Calculated properties

DFT-r2SCAN predicts that Fe6Pd12Zn (R-3) has a DOS(E$_F$) of 0.61 per eV per atom.

r2SCAN+rVV10 predicts that cubic SrS (100)/cubic AlAs (100) has a work per unit area to separate the interface into two free surfaces of 0.63 J m-2, a shortest nearest-neighbour distance across the interface of 2.33 Å and an interfacial dipole shift of -2.32 eV.

DFT-r2SCAN gives AsBBa$_3$O$_3$ (P6$_3$/mmc) a V$_{zz}$(B) of 2.68 ×10²¹ V/m², a B-site field-gradient asymmetry parameter of 0.00, a B quadrupolar coupling magnitude of 2.63 MHz, a highest nuclear quadrupole resonance frequency of boron of 1.32 MHz, a V$_{zz}$(As) of -1.81 ×10²¹ V/m² and an As-site field-gradient asymmetry parameter of 0.00.

r2SCAN + SOC gives CsYSiS4 (P21) a SOC-induced valence-band spin splitting of 9 meV and a SOC-induced conduction-band spin splitting of 0.00 meV.

r2SCAN + SOC gives La$_2$O$_4$ (Amm2) a SOC-induced valence-band spin splitting of 0.00 meV, a SOC-induced conduction-band spin splitting of 2 meV and a k-linear conduction-band spin-splitting coefficient of 0.08 eV Å.

r2SCAN+rVV10 predicts that La$_4$P$_3$S (Cmmm) has an optical dielectric constant (real part, 633 nm) of 8.8 and an imaginary part of the dielectric constant at a wavelength of 633 nm of 5.1.

DFT-r2SCAN predicts that PbBi$_2$Nb$_2$O$_9$ (lead bismuth niobate) (Cmc2$_1$) has a net magnetic moment μ of 0.0 μB/atom.

r2SCAN+U gives orthorhombic thulium chromite a hole effective mass along the a axis of 3.4 m_0, an effective hole mass along the crystallographic c axis of 3.9 m_0 and a b-axis hole mass m$_h$,b of 4.2 m_0.

DFT-r2SCAN predicts that BaEu2V2O8 (R-3m) has an enthalpy of formation of -3.1 eV/atom.

DFT-r2SCAN gives B$_6$Co$_2$La (Immm) an optical dielectric constant (real part, 633 nm) of 2.3 and an imaginary part of the dielectric constant at a wavelength of 633 nm of 17.

DFT-HSE06 predicts that the (101) surface of Hg$_2$I$_4$Rb$_2$Sn (I4/mmm) (thickness t = 12.5 Å) has a mean nearest-neighbour (NN) spacing of 3.255 Å, a height difference between the highest and lowest nuclei in the film of 10.17 Å and a shortest interatomic contact of 3.013 Å.

DFT-HSE06 predicts that Al$_2$IrPt$_2$ (P$\bar{3}$m1) (at 10 GPa) has an average volume per atom of 14 Å3/atom.